Task: estimate the r²SCAN+rVV10 result for RuS2(100) with an AgCuS(010) overlayer.
Answer: interfacial work of separation 1.07 J/m^2, shortest distance across the interface 2.18 Å and interfacial dipole shift 0.95 eV

Task: estimate the r²SCAN+rVV10 result for Rh(001) on MgF2(110) (rutile structure) (remark: this method failed a lab check: a work of adhesion's change between two substrates).
Answer: interfacial work of separation 0.710 J/m^2, work of adhesion (capped at twice the metal surface energy) 0.714 J/m^2 and Young contact angle θY 140 °

Task: estimate the r²SCAN+rVV10 result for Cmcm Ta3N5(001) on I41/amd TiO2(101).
Answer: interfacial work of separation 1.71 J/m^2, shortest distance across the interface 2.06 Å and interfacial dipole shift -1.02 eV

Task: estimate the r²SCAN+rVV10 result for F-43m CdS(110) on F-43m GaSb(110).
Answer: interfacial work of separation 1.19 J/m^2, shortest distance across the interface 2.36 Å and interfacial dipole shift 0.20 eV

Q: What does r²SCAN+rVV10 give for NiAl(110) on CoSi(001) (FeSi structure)?
A: The interfacial work of separation is 3.03 J/m^2, the work of adhesion (capped at twice the metal surface energy) is 3.03 J/m^2, the Young contact angle θY is 59 ° and the equilibrium interface separation deq is 1.90 Å.

Q: What does r²SCAN+rVV10 give for tetragonal PbTiO3(100) with a V2AlC(0001) overlayer (remark: this method failed a lab check: work of separation)?
A: The interfacial work of separation is 2.80 J/m^2.

Q: What does r²SCAN+rVV10 give for the TiN(001)–ZrO2(110) (polar orthorhombic hafnia type) interface (remark: this method failed a lab check: a work of adhesion's change between two substrates)?
A: The interfacial work of separation is 1.49 J/m^2, the work of adhesion (capped at twice the metal surface energy) is 1.49 J/m^2 and the Young contact angle θY is 99.5 °.

Q: What does r²SCAN+rVV10 give for Zn2PN3(100) with a Pd2Si(11-21) overlayer (remark: this method failed a lab check: work of separation)?
A: The interfacial work of separation is 1.80 J/m^2.

Task: estimate the r²SCAN+rVV10 result for the Cr(110)–fluorite-type ThO2(111) interface (remark: this method failed a lab check: a work of adhesion's change between two substrates).
Answer: interfacial work of separation 1.71 J/m^2, work of adhesion (capped at twice the metal surface energy) 1.71 J/m^2 and Young contact angle θY 117 °

Task: estimate the r²SCAN+rVV10 result for Pm-3m HoTl(110) on Fm-3m MnO(100) (remark: this method failed a lab check: work of separation).
Answer: interfacial work of separation 1.52 J/m^2

Task: estimate the r²SCAN+rVV10 result for Ba2ZnAs2(110) with an AlInAs2(112) [zincblende (110)] overlayer.
Answer: interfacial work of separation 0.729 J/m^2, shortest distance across the interface 2.48 Å and interfacial dipole shift 1.96 eV

Task: estimate the r²SCAN+rVV10 result for Cd(0001) on Li3PO4(110) (lithiophosphate structure) (remark: this method failed a lab check: a work of adhesion's change between two substrates).
Answer: interfacial work of separation 0.31 J/m^2, work of adhesion (capped at twice the metal surface energy) 0.31 J/m^2 and Young contact angle θY 109 °